TbAuIn (P-62m) / r2SCAN (remark: metallic, and in good metals electrons carry most of the heat) / Pugh's ratio B/G: 2.31 / longitudinal sound velocity: 3.60 km s⁻¹ / shear wave velocity: 1.88 km s⁻¹ / mean sound speed: 2.11 km s⁻¹ / T<sub>D</sub>: 221 K / lower limit of lattice thermal conductivity: 0.51 W m-1 K-1
AuIrTa (#44) / r2SCAN (remark: metallic, and in good metals electrons carry most of the heat) / Pugh's ratio B/G: 2.47 / longitudinal sound velocity: 4.42 km s⁻¹ / shear wave velocity: 2.27 km s⁻¹ / mean sound speed: 2.54 km s⁻¹ / T<sub>D</sub>: 299 K / lower limit of lattice thermal conductivity: 0.78 W m-1 K-1
Zn<sub>4</sub>Au<sub>4</sub>Ca<sub>3</sub> (#71) / r2SCAN (remark: metallic, and in good metals electrons carry most of the heat) / Pugh's ratio B/G: 3.28 / longitudinal sound velocity: 3.47 km s⁻¹ / shear wave velocity: 1.62 km s⁻¹ / mean sound speed: 1.82 km s⁻¹ / T<sub>D</sub>: 198 K / lower limit of lattice thermal conductivity: 0.50 W m-1 K-1
TaLiSiO<sub>5</sub> (#14) / r2SCAN / Pugh's ratio B/G: 2.04 / longitudinal sound velocity: 6.60 km s⁻¹ / shear wave velocity: 3.59 km s⁻¹ / mean sound speed: 4.01 km s⁻¹ / T<sub>D</sub>: 522 K / lower limit of lattice thermal conductivity: 1.5 W m-1 K-1
InCuMg<sub>2</sub> (#194) / r2SCAN (remark: metallic, and in good metals electrons carry most of the heat) / Pugh's ratio B/G: 2.06 / longitudinal sound velocity: 4.55 km s⁻¹ / shear wave velocity: 2.47 km s⁻¹ / mean sound speed: 2.75 km s⁻¹ / T<sub>D</sub>: 306 K / lower limit of lattice thermal conductivity: 0.74 W m-1 K-1
TaAgBa<sub>2</sub>O<sub>6</sub> (#225) / r2SCAN / Pugh's ratio B/G: 1.92 / longitudinal sound velocity: 5.52 km s⁻¹ / shear wave velocity: 3.06 km s⁻¹ / mean sound speed: 3.41 km s⁻¹ / T<sub>D</sub>: 419 K / lower limit of lattice thermal conductivity: 1.1 W m-1 K-1
Rh<sub>3</sub>Ni<sub>4</sub> (#12) / r2SCAN (remark: metallic, and in good metals electrons carry most of the heat) / Pugh's ratio B/G: 2.14 / longitudinal sound velocity: 5.91 km s⁻¹ / shear wave velocity: 3.17 km s⁻¹ / mean sound speed: 3.54 km s⁻¹ / T<sub>D</sub>: 458 K / lower limit of lattice thermal conductivity: 1.3 W m-1 K-1
Zn<sub>8</sub>Rh<sub>4</sub>La (#139) / r2SCAN (remark: metallic, and in good metals electrons carry most of the heat) / Pugh's ratio B/G: 2.63 / longitudinal sound velocity: 4.69 km s⁻¹ / shear wave velocity: 2.35 km s⁻¹ / mean sound speed: 2.64 km s⁻¹ / T<sub>D</sub>: 314 K / lower limit of lattice thermal conductivity: 0.83 W m-1 K-1
Sc6GeAs3S2 (C2/m) / r2SCAN (remark: metallic, and in good metals electrons carry most of the heat) / Pugh's ratio B/G: 1.50 / longitudinal sound velocity: 6.26 km s⁻¹ / shear wave velocity: 3.72 km s⁻¹ / mean sound speed: 4.12 km s⁻¹ / T<sub>D</sub>: 454 K / lower limit of lattice thermal conductivity: 1.0 W m-1 K-1
Pt<sub>7</sub>Sc<sub>4</sub>Si<sub>2</sub> (#55) / r2SCAN (remark: metallic, and in good metals electrons carry most of the heat) / Pugh's ratio B/G: 2.37 / longitudinal sound velocity: 4.70 km s⁻¹ / shear wave velocity: 2.44 km s⁻¹ / mean sound speed: 2.73 km s⁻¹ / T<sub>D</sub>: 321 K / lower limit of lattice thermal conductivity: 0.83 W m-1 K-1
Ba3Pt2As4 (C2/m) / r2SCAN+rVV10 (remark: metallic, and in good metals electrons carry most of the heat) / Pugh's ratio B/G: 2.08 / longitudinal sound velocity: 3.75 km s⁻¹ / shear wave velocity: 2.03 km s⁻¹ / mean sound speed: 2.26 km s⁻¹ / T<sub>D</sub>: 227 K / lower limit of lattice thermal conductivity: 0.49 W m-1 K-1
Ca(N3)2 (Fddd) / r2SCAN / Pugh's ratio B/G: 1.99 / longitudinal sound velocity: 6.21 km s⁻¹ / shear wave velocity: 3.41 km s⁻¹ / mean sound speed: 3.80 km s⁻¹ / T<sub>D</sub>: 479 K / lower limit of lattice thermal conductivity: 1.3 W m-1 K-1
SrCoCuGe2 (I-4m2) / r2SCAN (remark: metallic, and in good metals electrons carry most of the heat) / Pugh's ratio B/G: 1.49 / longitudinal sound velocity: 4.76 km s⁻¹ / shear wave velocity: 2.83 km s⁻¹ / mean sound speed: 3.13 km s⁻¹ / T<sub>D</sub>: 355 K / lower limit of lattice thermal conductivity: 0.84 W m-1 K-1
Cu2CdSnSeS3 (Cm) / r2SCAN / Pugh's ratio B/G: 2.80 / longitudinal sound velocity: 4.49 km s⁻¹ / shear wave velocity: 2.21 km s⁻¹ / mean sound speed: 2.48 km s⁻¹ / T<sub>D</sub>: 264 K / lower limit of lattice thermal conductivity: 0.63 W m-1 K-1
IrBaSb<sub>2</sub> (#63) / r2SCAN+rVV10 (remark: metallic, and in good metals electrons carry most of the heat) / Pugh's ratio B/G: 2.13 / longitudinal sound velocity: 3.72 km s⁻¹ / shear wave velocity: 2.00 km s⁻¹ / mean sound speed: 2.23 km s⁻¹ / T<sub>D</sub>: 221 K / lower limit of lattice thermal conductivity: 0.48 W m-1 K-1
MgZr5Al3 (P63/mcm) / r2SCAN (remark: metallic, and in good metals electrons carry most of the heat) / Pugh's ratio B/G: 1.60 / longitudinal sound velocity: 6.02 km s⁻¹ / shear wave velocity: 3.52 km s⁻¹ / mean sound speed: 3.90 km s⁻¹ / T<sub>D</sub>: 426 K / lower limit of lattice thermal conductivity: 0.98 W m-1 K-1
VTiMg<sub>14</sub>O<sub>16</sub> (#47) / r2SCAN+U / Pugh's ratio B/G: 1.30 / longitudinal sound velocity: 9.45 km s⁻¹ / shear wave velocity: 5.82 km s⁻¹ / mean sound speed: 6.42 km s⁻¹ / T<sub>D</sub>: 903 K / lower limit of lattice thermal conductivity: 2.6 W m-1 K-1
AuAgCa<sub>2</sub>P<sub>2</sub> (#187) / r2SCAN (remark: metallic, and in good metals electrons carry most of the heat) / Pugh's ratio B/G: 1.89 / longitudinal sound velocity: 4.57 km s⁻¹ / shear wave velocity: 2.55 km s⁻¹ / mean sound speed: 2.83 km s⁻¹ / T<sub>D</sub>: 307 K / lower limit of lattice thermal conductivity: 0.71 W m-1 K-1
Mg5Al (P1) / r2SCAN (remark: metallic, and in good metals electrons carry most of the heat) / Pugh's ratio B/G: 2.15 / longitudinal sound velocity: 6.10 km s⁻¹ / shear wave velocity: 3.27 km s⁻¹ / mean sound speed: 3.65 km s⁻¹ / T<sub>D</sub>: 392 K / lower limit of lattice thermal conductivity: 0.92 W m-1 K-1
Ga<sub>3</sub>Sr<sub>3</sub>N<sub>5</sub> (#2) / r2SCAN / Pugh's ratio B/G: 2.11 / longitudinal sound velocity: 5.61 km s⁻¹ / shear wave velocity: 3.03 km s⁻¹ / mean sound speed: 3.38 km s⁻¹ / T<sub>D</sub>: 405 K / lower limit of lattice thermal conductivity: 1.1 W m-1 K-1
MgBeSn2P4 (I-4) / r2SCAN / Pugh's ratio B/G: 1.78 / longitudinal sound velocity: 5.78 km s⁻¹ / shear wave velocity: 3.27 km s⁻¹ / mean sound speed: 3.64 km s⁻¹ / T<sub>D</sub>: 385 K / lower limit of lattice thermal conductivity: 0.87 W m-1 K-1
ZnMn3O7·3H2O (R-3) / r2SCAN+U+rVV10 / Pugh's ratio B/G: 1.97 / longitudinal sound velocity: 6.29 km s⁻¹ / shear wave velocity: 3.46 km s⁻¹ / mean sound speed: 3.85 km s⁻¹ / T<sub>D</sub>: 566 K / lower limit of lattice thermal conductivity: 1.8 W m-1 K-1
Sr2AuGa (Amm2) / r2SCAN (remark: metallic, and in good metals electrons carry most of the heat) / Pugh's ratio B/G: 2.86 / longitudinal sound velocity: 2.93 km s⁻¹ / shear wave velocity: 1.43 km s⁻¹ / mean sound speed: 1.61 km s⁻¹ / T<sub>D</sub>: 153 K / lower limit of lattice thermal conductivity: 0.33 W m-1 K-1
Co5Pt2 (C2/m) / r2SCAN (remark: metallic, and in good metals electrons carry most of the heat) / Pugh's ratio B/G: 2.64 / longitudinal sound velocity: 4.98 km s⁻¹ / shear wave velocity: 2.50 km s⁻¹ / mean sound speed: 2.80 km s⁻¹ / T<sub>D</sub>: 362 K / lower limit of lattice thermal conductivity: 1.0 W m-1 K-1